Q: What does r2SCAN + spin-orbit coupling give for electrons in yttrium metaphosphate (No. 9)?
A: The highest power factor over relaxation time (300 K) is 3.1 ×10¹⁰ W/(m K² s), the highest power factor over relaxation time (600 K) is 8.5 ×10¹⁰ W/(m K² s) and the highest power factor over relaxation time (900 K) is 15 ×10¹⁰ W/(m K² s).

Q: What does r2SCAN + spin-orbit coupling give for electrons in rock-salt strontium oxide?
A: The highest power factor over relaxation time (300 K) is 11 ×10¹⁰ W/(m K² s), the highest power factor over relaxation time (600 K) is 30 ×10¹⁰ W/(m K² s) and the highest power factor over relaxation time (900 K) is 55 ×10¹⁰ W/(m K² s).

Task: estimate the r2SCAN + spin-orbit coupling result for holes in CaIn2As2 (No. 166) (remark: The undoped crystal's own electrons and holes change the coefficient by 10 μV/K or more up to 10¹⁸ per cm³ at 600 K and up to 10¹⁹ at 900 K, and the second set's often at heavier doping and lower temperature too. Those values hang on the gap, and on giving electrons and holes the same relaxation time. r2SCAN usually makes a gap too narrow. HSE06 gives these bands a gap of 0.44 eV).
Answer: highest power factor over relaxation time (300 K) 3.5 ×10¹⁰ W/(m K² s), highest power factor over relaxation time (600 K) 8.6 ×10¹⁰ W/(m K² s) and highest power factor over relaxation time (900 K) 14 ×10¹⁰ W/(m K² s)

Q: What does HSE06 + spin-orbit coupling give for electrons in SrCaO2 (R-3m)?
A: The highest power factor over relaxation time (300 K) is 11 ×10¹⁰ W/(m K² s), the highest power factor over relaxation time (600 K) is 30 ×10¹⁰ W/(m K² s) and the highest power factor over relaxation time (900 K) is 55 ×10¹⁰ W/(m K² s).

Task: estimate the HSE06 + spin-orbit coupling result for holes in Sc3InS6 (R3).
Answer: highest power factor over relaxation time (300 K) 9.8 ×10¹⁰ W/(m K² s), highest power factor over relaxation time (600 K) 28 ×10¹⁰ W/(m K² s) and highest power factor over relaxation time (900 K) 42 ×10¹⁰ W/(m K² s)

Task: estimate the HSE06 + spin-orbit coupling result for electrons in MgZnSeS (No. 156).
Answer: highest power factor over relaxation time (300 K) 1.9 ×10¹⁰ W/(m K² s), highest power factor over relaxation time (600 K) 5.1 ×10¹⁰ W/(m K² s) and highest power factor over relaxation time (900 K) 9.1 ×10¹⁰ W/(m K² s)

Task: estimate the HSE06 + spin-orbit coupling result for electrons in NaP15 (No. 2).
Answer: highest power factor over relaxation time (300 K) 8.1 ×10¹⁰ W/(m K² s), highest power factor over relaxation time (600 K) 18 ×10¹⁰ W/(m K² s) and highest power factor over relaxation time (900 K) 28 ×10¹⁰ W/(m K² s)

Task: estimate the r2SCAN + spin-orbit coupling result for holes in Pd5GaAs (No. 123) (remark: The undoped crystal's own electrons and holes change the coefficient by 10 μV/K or more up to 10²⁰ per cm³ at 300 K, up to 10²¹ at 600 K and up to 10²¹ at 900 K, and the second set's often at heavier doping and lower temperature too. Those values hang on the overlap, and on giving electrons and holes the same relaxation time. r2SCAN can close a real gap).
Answer: highest power factor over relaxation time (300 K) 1.2 ×10¹⁰ W/(m K² s), highest power factor over relaxation time (600 K) 4.6 ×10¹⁰ W/(m K² s) and highest power factor over relaxation time (900 K) 8.9 ×10¹⁰ W/(m K² s)